First-principles data

monoclinic Zr5NbC6 (C2/m); DFT-PBEsol; cell volume V 297.4 Å³; number of formula units Z 2